* AlBaMgZn2 in I-4m2: r2SCAN Ba-site V_zz 2.96 ×10²¹ V/m², η_Q(Ba) 0.00, magnitude of the Ba quadrupole coupling constant 16.9 MHz, highest ν_NQR(Ba) 8.45 MHz, Mg-site V_zz 0.52 ×10²¹ V/m², η_Q(Mg) 0.00
* IrRhTiZn in F-43m: r2SCAN cell volume per atom 14 A^3/atom
* B2BaO6Rh in R-3: r2SCAN mean onsite force constant of the barium atoms 85 N/m, mean onsite force constant of the rhodium atoms 574 N/m, mean onsite force constant of the boron atoms 554 N/m, mean onsite force constant of the oxygen atoms 314 N/m
* AlSb in F-43m: fully quasi-harmonic phonons in HSE06 (with r2SCAN's k-mesh correction) HSE06 fully quasi-harmonic mean linear CTE at 300 K 4.3 ppm/K [measured: linear thermal expansion coefficient 4.7 10⁻⁶/K (298 K)]
* a-GeAsSe (atomic ratio Ge:As:Se = 40:17:43): r2SCAN+rVV10 (remark: a learned potential made the glass; this method failed its lab check; its conductivities tend to be low) κ_AF at 100 K 0.166 W/m-K, κ_AF at 150 K 0.179 W/m-K, κ_AF at 200 K 0.184 W/m-K, κ_AF at 250 K 0.187 W/m-K, κ_AF at 400 K 0.190 W/m-K, κ_AF at 500 K 0.191 W/m-K
* copper(II) sulfate in Pban: r2SCAN+rVV10 shifted to the HSE06 gap direct optical absorption onset E_onset at 1 μm⁻¹ 3.46 eV, computed E_onset − E_g 0.12 eV, direct optical absorption onset E_onset at 10 μm⁻¹ 3.55 eV, direct contribution to the absorption coefficient at 589 nm 0.00 per μm, maximum theoretical PV efficiency for a 0.5-micrometer-thick absorber (direct absorption only) 1.4 %
* Ag2GeHgSe4 in I-42m: r2SCAN+rVV10 formation enthalpy -0.2 eV/atom
* C14H14AgClN4O6 in C2/c: r2SCAN+rVV10 K/G 1.86, P-wave velocity V_P 4.45 km s⁻¹, v_t 2.49 km s⁻¹, v_m 2.77 km s⁻¹, characteristic Debye temperature Θ 390 K, amorphous limit of the lattice thermal conductivity 1.2 W/m-K